Computed values

| crystal | symmetry | theory | remark | result |
|---|---|---|---|---|
| monoclinic CdZn<sub>2</sub>TeSe<sub>2</sub> | Cc, monoclinic | r2SCAN+rVV10 | - | volume of the conventional unit cell 624.7 Å³; number of formula units Z 4; volume per atom 26.03 Å³ |
| hexagonal K<sub>4</sub>GeCS<sub>6</sub> | P-62m, hexagonal | RPBE | - | volume of the unit cell 378.9 Å³; number of atoms in the cell 12 |
| cubic Fe<sub>2</sub>AgS<sub>4</sub> | Fd-3m, cubic | SevenNet-0 (machine-learned potential) | not the ground state | cell volume V 966.5 Å³; number of formula units Z 8 |
| tetragonal Mn<sub>2</sub>CuGaN | P4/mmm, tetragonal | r²SCAN | not the ground state | cell volume V (5 atoms) 62.06 Å³; volume per atom 12.41 Å³ |
| triclinic LaLu<sub>3</sub>TeSe<sub>5</sub> | P1, triclinic | optB86b-vdW | - | unit cell volume (10 atoms) 288.5 Å³ |
| Magnéli phase V<sub>5</sub>O<sub>9</sub> | - | HSEsol | - | unit cell volume (Z = 2) 276.1 Å³ |
| tetragonal Mo<sub>4</sub>CuGa | I422, tetragonal | PET-OMat-S (machine-learned potential) | - | unit-cell volume (12 atoms) 182.3 Å³ |
| tetradymite-type Sb<sub>2</sub>Te<sub>2</sub>Se | R-3m, rhombohedral | PBE+D3 | - | unit cell volume (hexagonal axes) 446.8 Å³; number of formula units Z 3 |
| monoclinic Sb<sub>2</sub>O<sub>5</sub> | C2/c, monoclinic | r²SCAN | - | cell volume V (28 atoms) 324.0 Å³; volume per atom 11.57 Å³ |
| tetragonal EuY<sub>2</sub>O<sub>4</sub>I | P4/mmm, tetragonal | HSE06 | - | unit-cell volume (8 atoms) 147.2 Å³; volume per atom 18.40 Å³ |
| hexagonal Rb<sub>2</sub>Cu<sub>2</sub>SeTe | P-6m2, hexagonal | PET-MAD-S 1.6 (machine-learned potential) | - | unit cell volume 171.3 Å³; number of formula units Z 1 |
| monoclinic PdS<sub>2</sub> | P2<sub>1</sub>/c, monoclinic | r2SCAN+rVV10 | - | cell volume 114.6 Å³; number of atoms in the cell 6 |
| KIrS2 | P63/mmc | r²SCAN | - | volume of the unit cell (8 atoms) 160.5 Å³ |
| cubic BaSrTi<sub>2</sub>O<sub>6</sub> | Fm-3m, cubic | r2SCANh | - | cell volume V (40 atoms) 489.6 Å³ |
| monoclinic SrPa<sub>2</sub>O<sub>6</sub> | C2/c, monoclinic | r²SCAN | - | volume of the unit cell (36 atoms) 490.7 Å³ |
| kyawthuite (BiSbO4) | C2/c | optB86b-vdW | - | cell volume V (Z = 4) 316.6 Å³ |
| orthorhombic Cs<sub>6</sub>GaO<sub>3</sub> | Immm, orthorhombic | r²SCAN | - | volume of the conventional unit cell 2512 Å³; number of formula units Z 4 |
| tetragonal Y<sub>3</sub>LiAl<sub>2</sub> | P4/mmm, tetragonal | HSE06 | - | cell volume 145.1 Å³; number of atoms in the cell 6 |
| Sc3Pd4Sn4 | Immm | r²SCAN | - | unit cell volume (22 atoms) 442.6 Å³ |
| triclinic CoVO<sub>3</sub> | P-1, triclinic | r2SCAN+U | - | cell volume V (10 atoms) 100.6 Å³; volume per atom 10.06 Å³ |
| orthorhombic Li<sub>2</sub>BeCl<sub>4</sub> | Pnma, orthorhombic | r2SCAN0 | - | volume of the conventional unit cell (28 atoms) 521.6 Å³; volume per atom 18.63 Å³ |
| tetragonal Nb<sub>2</sub>VGe<sub>2</sub> | P4/mbm, tetragonal | PBE | - | cell volume (Z = 2) 162.0 Å³ |
| hexagonal TiFeP | P-62m, hexagonal | r²SCAN | - | unit cell volume 108.3 Å³; number of formula units Z 3; volume per atom 12.03 Å³ |
| hexagonal SrAl<sub>2</sub>P<sub>2</sub> | P6<sub>3</sub>/mmc, hexagonal | PBEsol | - | cell volume (Z = 2) 223.9 Å³ |